Within r2SCAN+rVV10, Sr2ScSb2 (Ibam) is found to have an energy above the convex hull of 74 meV per atom, a cohesive energy of 3.84 eV/atom, a mass density of 4.44 g/cm^3 and a formation energy with SOC of -1.106 eV/atom.
Within r2SCAN+rVV10, the MgGeAs2(001) (I-42d)/CuAlTe2(001) (I-42d) interface, coincidence cell 2 (remark: not checked against measurements) is found to have a band offset VBM(MgGeAs2) − VBM(CuAlTe2) of -0.72 eV and a band offset CBM(MgGeAs2) − CBM(CuAlTe2) of -1.06 eV.
Hole transport in Sr4PtTi3O12 (P4/m) was studied in r2SCAN+SOC (remark: The undoped crystal's own electrons and holes change the coefficient by 10 μV/K or more up to 10¹⁸ per cm³ at 900 K, and the second set's often at heavier doping and lower temperature too. Those values hang on the gap, and on giving electrons and holes the same relaxation time. r2SCAN usually makes a gap too narrow. HSE06 gives these bands a gap of 2.66 eV), where its maximum power factor per unit relaxation time (PF/τ) at 300 K equals 7.9 ×10¹⁰ W/(m K² s), its maximum power factor per unit relaxation time (PF/τ) at 600 K equals 12 ×10¹⁰ W/(m K² s) and its maximum power factor per unit relaxation time (PF/τ) at 900 K equals 13 ×10¹⁰ W/(m K² s).
The (101) surface of CaAuGa6 (P4/mmm) (ending in Ga over Ga and Ga and, on the other side, ending in Ca over Ga) was studied in r²SCAN, where its mean specific surface energy equals 0.79 J m-2 and its mean tensile surface stress averaged over in-plane directions equals 1.3 N/m.
Within r²SCAN, LaNi2 (I41/amd) is found to have a ρλ product along the least favorable axis of 27.2 ×10⁻¹⁶ Ω m² and a transport spin polarization P_t of 15 %.
SrAg2SnSe2S2 (C2) was studied in r2SCAN+rVV10, where its electron effective mass equals 0.28 m0.
Within r²SCAN, YCuSn (P63mc) is found to have an average partial charge on yttrium by Bader partitioning of 1.63 e, an average partial charge on copper by Bader partitioning of -0.64 e and an average partial charge on tin by Bader partitioning of -0.99 e.
Within MS-B86bl, MnNbPt2 (P4/mmm) is found to have a formation energy of -0.64 eV/atom.
Within r2SCAN with HSE06 band edges, antisite Al on the Ga sublattice in CuAu-ordered GaAlN2 (P-4m2) (in the growth that favours it most) is found to have a defect formation energy at the valence band maximum (q = 0) of -0.03 eV.
Within r²SCAN, Rb2KZrSeClF4 (Imm2) is found to have a mass density of 3.10 g/cm^3, a decomposition energy (negative if stable) of 28 meV per atom and a cohesive energy of 4.49 eV/atom.
Bi3O3(AsO4) (R3m) was studied in r²SCAN, where its m_e* (DOS) equals 3.1 m0, its effective density of states in the conduction band at 300 K equals 1.4e+20 per cm³, its spacing of the two lowest CBs equals 1.15 eV, its m_h equals 2.1 m0, its valence band DOS mass equals 7.6 m0 and its effective density of states for holes at T = 300 K equals 5.3e+20 per cm³.
Within r2SCAN+rVV10, PdTcO5 (P1) is found to have a cell volume per atom of 16.3 Å^3/atom.
Within GGA-PBEsol, Bi8Te3 (R-3m) is found to have a cell volume per atom of 34.0 Å^3/atom.
Within r²SCAN, Lu20Pa3HfZrAl15C32 (P1) is found to have a mass density of 8.85 g/cm^3, a decomposition energy (negative if stable) of 26 meV per atom, a cohesive energy of 6.33 eV/atom and a DOS at the Fermi level of 0.03 per eV per atom.
NaPbAs (P63mc) was studied in r2SCAN+rVV10, where its energy offset between the first and second valence bands equals 0.82 eV.
CaGeP2 (I-42d) was studied in r2SCAN shifted to the HSE06 gap, where its refractive index perpendicular to the c axis at 589 nm equals 3.43 and its refractive index for 589 nm light polarised parallel to the c-axis equals 3.25.